r²SCAN run on ScAgBa2O4 (#123) finished: conventional cell volume (8 atoms) = 142.8 Å³
MACE-MPA-0 (machine-learned potential) run on ScZrFeGe2 (C2/m) finished: conventional cell volume = 342.3 Å³, number of atoms in the cell = 20
DFT-LDA run on cubic titanium hydride finished: cell volume V (Z = 4) = 82.05 Å³
vdW-DF2 run on Sr2TiNbO6 (I4/m) finished: cell volume V (20 atoms) = 268.4 Å³
PBE+U run on MnRb2OF4 (#63) finished: unit cell volume = 602.2 Å³, number of atoms in the cell = 32
r²SCAN+rVV10 run on SnHfS4 (#10) finished: unit cell volume (Z = 1) = 137.5 Å³
vdW-DF run on In2PBi (#160) finished: cell volume (hexagonal axes) = 422.7 Å³, number of atoms in the cell = 12
PET-OMAD-S (machine-learned potential) run on TaHfC2 (P4/mmm) finished: cell volume = 46.00 Å³, number of atoms in the cell = 4, volume per atom = 11.50 Å³
HSE run on Pt3ZnGa2 (P4/mmm) finished: unit-cell volume = 87.87 Å³, number of formula units Z = 1
r²SCAN run on Zr5Si (Cmmm) finished: conventional cell volume = 251.8 Å³, number of formula units Z = 2
GGA-PBEsol run on ordered BaZn2Si1.5Ge0.5O7 (#6) finished: cell volume V (24 atoms) = 342.7 Å³, volume per atom = 14.28 Å³
r²SCAN run on LiAl4O8H3 (#11) finished: volume of the conventional unit cell = 251.2 Å³, number of formula units Z = 2
r²SCAN run on La5Pd2Al (I4/mcm) finished: volume of the unit cell (Z = 4) = 928.6 Å³
GGA-PBE run on PrIrCoP2 (P3221) finished: cell volume V = 258.4 Å³, number of atoms in the cell = 15
r²SCAN+rVV10 run on Au3NbSe4 (P-43m) finished: unit cell volume (Z = 1) = 215.9 Å³
DFT-LDA run on ordered Hg0.2Zn0.8S0.2Se0.8 (#22) finished: conventional cell volume (40 atoms) = 880.8 Å³
r²SCAN run on K3Zn2SnF9 (P-3m1) finished: unit cell volume = 230.4 Å³, number of formula units Z = 1
r²SCAN+rVV10 run on RhLi3Si (#63) finished: conventional cell volume (Z = 4) = 287.6 Å³
vdW-DF2 run on ordered W0.5Mo0.5Rh (#47) finished: conventional cell volume (4 atoms) = 63.65 Å³
PET-OMat-S (machine-learned potential) run on PdCoGeSi (#99) finished: unit cell volume (4 atoms) = 54.81 Å³
optB88-vdW run on AgZrHf (#107) finished: cell volume V = 126.8 Å³, number of atoms in the cell = 6
r²SCAN run on Ni4CoY (#26) finished: cell volume = 160.8 Å³, number of atoms in the cell = 12, volume per atom = 13.40 Å³
GGA-PBEsol run on BiTlAg2Cl6 (#146) finished: unit cell volume (hexagonal axes) = 814.6 Å³, number of formula units Z = 3, volume per atom = 27.15 Å³
HSE run on TaSc6O12 (#148) finished: conventional cell volume (hexagonal axes, 57 atoms) = 651.2 Å³
r²SCAN+rVV10 run on Cs2PbFeC6N6 (#225) finished: cell volume (Z = 4) = 1410 Å³
r²SCANh run on AgLaO2 (#62) finished: unit cell volume = 275.4 Å³, number of atoms in the cell = 16
PET-OMat-S (machine-learned potential) run on InPd2Sb (#31) finished: volume of the unit cell (8 atoms) = 160.1 Å³
GAM run on In2Co6CN (#225) finished: cell volume = 460.7 Å³, number of atoms in the cell = 40
HSE run on GaIn4BP6 (Cm) finished: cell volume = 528.1 Å³, number of formula units Z = 2, volume per atom = 22.00 Å³
GGA-PBEsol run on Ni2SrGe (#194) finished: volume of the conventional unit cell = 149.1 Å³, number of atoms in the cell = 8
r²SCAN+rVV10 run on CoZrGe (#62) finished: unit cell volume (12 atoms) = 182.5 Å³
r²SCAN+D3(BJ)-ATM run on ordered Ga0.5Al0.5As0.5Sb0.5 (#25) finished: volume of the conventional unit cell = 203.9 Å³, number of atoms in the cell = 8